First-principles data

According to r²SCAN, GaAl3 in #139 has a bare intraband plasma frequency ħω_p of 12.17 eV, a smallest principal Drude plasma energy ħω_p of 11.96 eV, a ħω of the lowest plasmon of 15.23 eV, a −ε1/ε2 at 633 nm of 1.9, a solar absorptivity of the opaque material of 9 % and a fraction of daylight transmitted by a 10-nm-thick film of 6 %.

At the r²SCAN level, Pd7GeSb2 in I4/mmm shows a bare intraband plasma frequency ħω_p of 3.88 eV, a smallest principal Drude plasma energy ħω_p of 3.77 eV, a −ε1/ε2 at 633 nm of 0.35, a solar absorptivity of the opaque material of 36 %, a fraction of daylight transmitted by a 10-nm-thick film of 25 % and a hyperbolic bandwidth of 0.00 eV.

At the r²SCAN level, ZrCo4Zn in F-43m shows a bare intraband plasma frequency ħω_p of 3.76 eV, a ħω of the lowest plasmon of 15.58 eV, a −ε1/ε2 at 633 nm of 0.14, a solar absorptivity of the opaque material of 38 %, a fraction of daylight transmitted by a 10-nm-thick film of 21 % and an average imaginary part of the interband relative permittivity (800–2500 nm) of 52.

According to r²SCAN, Sr2PtAgZn6 in #12 has a bare intraband plasma frequency ħω_p of 4.09 eV, a smallest principal Drude plasma energy ħω_p of 3.34 eV, a ħω of the lowest plasmon of 10.39 eV, a −ε1/ε2 at 633 nm of 0.84, a solar absorptivity of the opaque material of 29 % and a fraction of daylight transmitted by a 10-nm-thick film of 34 %.

At the r²SCAN level, MnCo5 in Cmmm shows a bare intraband plasma frequency ħω_p of 6.21 eV, a smallest principal Drude plasma energy ħω_p of 5.67 eV, a ħω of the lowest plasmon of 12.00 eV, a −ε1/ε2 at 633 nm of 0.36, a solar absorptivity of the opaque material of 34 % and a fraction of daylight transmitted by a 10-nm-thick film of 21 %.

At the r²SCAN level, Ti3Ni4Ga in #123 shows a bare intraband plasma frequency ħω_p of 4.06 eV, a smallest principal Drude plasma energy ħω_p of 3.77 eV, a ħω of the lowest plasmon of 15.11 eV, a solar absorptivity of the opaque material of 46 %, a fraction of daylight transmitted by a 10-nm-thick film of 24 % and a hyperbolic bandwidth of 0.00 eV.

According to r²SCAN, Ca2IrAl3 in R-3m has a bare intraband plasma frequency ħω_p of 4.64 eV, a smallest principal Drude plasma energy ħω_p of 4.35 eV, a ħω of the lowest plasmon of 14.63 eV, a −ε1/ε2 at 633 nm of 0.71, a solar absorptivity of the opaque material of 36 % and a fraction of daylight transmitted by a 10-nm-thick film of 38 %.

At the r²SCAN level, LaMg2Pd4Al in R-3m shows a bare intraband plasma frequency ħω_p of 4.57 eV, a smallest principal Drude plasma energy ħω_p of 4.04 eV, a −ε1/ε2 at 633 nm of 1.0, a solar absorptivity of the opaque material of 31 %, a fraction of daylight transmitted by a 10-nm-thick film of 39 % and a hyperbolic bandwidth of 0.00 eV.

At the r²SCAN level, Ti3Fe4Zn in #123 shows a bare intraband plasma frequency ħω_p of 4.34 eV, a ħω of the lowest plasmon of 15.21 eV, a solar absorptivity of the opaque material of 42 %, a fraction of daylight transmitted by a 10-nm-thick film of 25 %, a hyperbolic bandwidth of 0.00 eV and an average imaginary part of the interband relative permittivity (800–2500 nm) of 39.

According to r²SCAN, cubic Laves phase NaPt2 has a bare intraband plasma frequency ħω_p of 5.55 eV, a ħω of the lowest plasmon of 21.10 eV, a −ε1/ε2 at 633 nm of 0.77, a solar absorptivity of the opaque material of 30 %, a fraction of daylight transmitted by a 10-nm-thick film of 21 % and an average imaginary part of the interband relative permittivity (800–2500 nm) of 37.

According to r²SCAN, HfNi4Si2 in #136 has a bare intraband plasma frequency ħω_p of 3.10 eV, a smallest principal Drude plasma energy ħω_p of 2.97 eV, a ħω of the lowest plasmon of 18.77 eV, a −ε1/ε2 at 633 nm of 0.41, a solar absorptivity of the opaque material of 40 % and a fraction of daylight transmitted by a 10-nm-thick film of 31 %.

At the r²SCAN level, YNi4P2 in #166 shows a bare intraband plasma frequency ħω_p of 4.55 eV, a smallest principal Drude plasma energy ħω_p of 2.55 eV, a ħω of the lowest plasmon of 18.68 eV, a −ε1/ε2 at 633 nm of 0.18, a solar absorptivity of the opaque material of 42 % and a fraction of daylight transmitted by a 10-nm-thick film of 37 %.

At the r²SCAN level, La3Cu4Ga4 in #71 shows a bare intraband plasma frequency ħω_p of 3.90 eV, a smallest principal Drude plasma energy ħω_p of 2.96 eV, a ħω of the lowest plasmon of 12.88 eV, a −ε1/ε2 at 633 nm of 0.54, a solar absorptivity of the opaque material of 37 % and a fraction of daylight transmitted by a 10-nm-thick film of 37 %.

According to r²SCAN, Mg2AuGa in #225 has a bare intraband plasma frequency ħω_p of 8.86 eV, a ħω of the lowest plasmon of 12.25 eV, a −ε1/ε2 at 633 nm of 3.9, a solar absorptivity of the opaque material of 11 %, a fraction of daylight transmitted by a 10-nm-thick film of 29 % and an average imaginary part of the interband relative permittivity (800–2500 nm) of 54.

At the r²SCAN level, Co2NiPdN in #123 shows a bare intraband plasma frequency ħω_p of 2.87 eV, a solar absorptivity of the opaque material of 45 %, a fraction of daylight transmitted by a 10-nm-thick film of 27 %, a hyperbolic bandwidth of 0.00 eV and an average imaginary part of the interband relative permittivity (800–2500 nm) of 34.

According to r²SCAN, BaTa2Nb2O6 in P4/mmm has a bare intraband plasma frequency ħω_p of 3.30 eV, a smallest principal Drude plasma energy ħω_p of 2.97 eV, a ħω of the lowest plasmon of 13.73 eV, a solar absorptivity of the opaque material of 62 %, a fraction of daylight transmitted by a 10-nm-thick film of 34 % and a hyperbolic bandwidth of 0.00 eV.

According to r²SCAN, Ca2Rh5GaSi2 in #127 has a bare intraband plasma frequency ħω_p of 2.92 eV, a smallest principal Drude plasma energy ħω_p of 2.56 eV, a ħω of the lowest plasmon of 13.11 eV, a solar absorptivity of the opaque material of 47 %, a fraction of daylight transmitted by a 10-nm-thick film of 28 % and a hyperbolic bandwidth of 0.00 eV.

At the r²SCAN level, FeCuZn2 in R-3m shows a bare intraband plasma frequency ħω_p of 4.79 eV, a smallest principal Drude plasma energy ħω_p of 3.31 eV, a ħω of the lowest plasmon of 13.25 eV, a −ε1/ε2 at 633 nm of 0.60, a solar absorptivity of the opaque material of 31 % and a fraction of daylight transmitted by a 10-nm-thick film of 24 %.

According to r²SCAN, TaMn in Pm-3m has a bare intraband plasma frequency ħω_p of 4.55 eV, a ħω of the lowest plasmon of 22.43 eV, a solar absorptivity of the opaque material of 44 %, a fraction of daylight transmitted by a 10-nm-thick film of 10 % and an average imaginary part of the interband relative permittivity (800–2500 nm) of 9.8.

According to r²SCAN, Ca3Zn2Sn in Cmmm has a bare intraband plasma frequency ħω_p of 5.38 eV, a smallest principal Drude plasma energy ħω_p of 5.14 eV, a ħω of the lowest plasmon of 11.66 eV, a −ε1/ε2 at 633 nm of 0.55, a solar absorptivity of the opaque material of 34 % and a fraction of daylight transmitted by a 10-nm-thick film of 37 %.

At the r2SCAN+rVV10 level, La4PCl5 in #12 shows a bare intraband plasma frequency ħω_p of 2.06 eV, a smallest principal Drude plasma energy ħω_p of 0.70 eV, a ħω of the lowest plasmon of 10.55 eV, a −ε1/ε2 at 633 nm of 0.18, a solar absorptivity of the opaque material of 63 % and a fraction of daylight transmitted by a 10-nm-thick film of 71 %.

According to r²SCAN, La4AuC in #15 has a bare intraband plasma frequency ħω_p of 2.07 eV, a smallest principal Drude plasma energy ħω_p of 1.95 eV, a ħω of the lowest plasmon of 11.23 eV, a −ε1/ε2 at 633 nm of 0.23, a solar absorptivity of the opaque material of 41 % and a fraction of daylight transmitted by a 10-nm-thick film of 31 %.

At the r²SCAN level, Sc3Ga in Immm shows a bare intraband plasma frequency ħω_p of 3.26 eV, a smallest principal Drude plasma energy ħω_p of 2.87 eV, a ħω of the lowest plasmon of 13.68 eV, a solar absorptivity of the opaque material of 45 %, a fraction of daylight transmitted by a 10-nm-thick film of 25 % and a hyperbolic bandwidth of 0.00 eV.

According to r²SCAN, Ba2Pd2Sn in #15 has a bare intraband plasma frequency ħω_p of 2.26 eV, a smallest principal Drude plasma energy ħω_p of 1.73 eV, a ħω of the lowest plasmon of 9.29 eV, a solar absorptivity of the opaque material of 49 %, a fraction of daylight transmitted by a 10-nm-thick film of 33 % and a hyperbolic bandwidth of 0.00 eV.

According to r²SCAN, Y2ScAlO in #123 has a bare intraband plasma frequency ħω_p of 3.68 eV, a ħω of the lowest plasmon of 9.06 eV, a −ε1/ε2 at 633 nm of 0.02, a solar absorptivity of the opaque material of 46 %, a fraction of daylight transmitted by a 10-nm-thick film of 22 % and a hyperbolic bandwidth of 0.00 eV.

According to r²SCAN, CaCoZn2Ga in #123 has a bare intraband plasma frequency ħω_p of 2.88 eV, a smallest principal Drude plasma energy ħω_p of 2.76 eV, a ħω of the lowest plasmon of 12.79 eV, a solar absorptivity of the opaque material of 53 %, a fraction of daylight transmitted by a 10-nm-thick film of 22 % and a hyperbolic bandwidth of 0.00 eV.

At the r²SCAN level, FePt2 in #189 shows a bare intraband plasma frequency ħω_p of 5.53 eV, a smallest principal Drude plasma energy ħω_p of 4.21 eV, a −ε1/ε2 at 633 nm of 0.09, a solar absorptivity of the opaque material of 37 %, a fraction of daylight transmitted by a 10-nm-thick film of 20 % and a hyperbolic bandwidth of 0.00 eV.

According to r²SCAN, BaPdAuGe2 in #129 has a bare intraband plasma frequency ħω_p of 4.69 eV, a smallest principal Drude plasma energy ħω_p of 3.01 eV, a ħω of the lowest plasmon of 12.00 eV, a −ε1/ε2 at 633 nm of 0.54, a solar absorptivity of the opaque material of 38 % and a fraction of daylight transmitted by a 10-nm-thick film of 36 %.

According to r²SCAN, Mg3Pt2Zn in Cmmm has a bare intraband plasma frequency ħω_p of 7.02 eV, a smallest principal Drude plasma energy ħω_p of 6.97 eV, a ħω of the lowest plasmon of 14.41 eV, a −ε1/ε2 at 633 nm of 1.8, a solar absorptivity of the opaque material of 20 % and a fraction of daylight transmitted by a 10-nm-thick film of 31 %.

At the r²SCAN level, NaLiSn2S4 in #42 shows a bare intraband plasma frequency ħω_p of 3.50 eV, a smallest principal Drude plasma energy ħω_p of 1.59 eV, a ħω of the lowest plasmon of 2.57 eV, an energy width of the transparent range above the plasmon of 0.00 eV and a solar absorptivity of the opaque material of 65 %.

According to r²SCAN, HfNiGa2 in Cmcm has a bare intraband plasma frequency ħω_p of 3.77 eV, a smallest principal Drude plasma energy ħω_p of 3.19 eV, a ħω of the lowest plasmon of 16.04 eV, a solar absorptivity of the opaque material of 47 %, a fraction of daylight transmitted by a 10-nm-thick film of 24 % and a hyperbolic bandwidth of 0.00 eV.

At the r²SCAN level, CaNiZn in Pnma shows a bare intraband plasma frequency ħω_p of 4.25 eV, a smallest principal Drude plasma energy ħω_p of 3.72 eV, a ħω of the lowest plasmon of 11.64 eV, a −ε1/ε2 at 633 nm of 0.56, a solar absorptivity of the opaque material of 36 % and a fraction of daylight transmitted by a 10-nm-thick film of 28 %.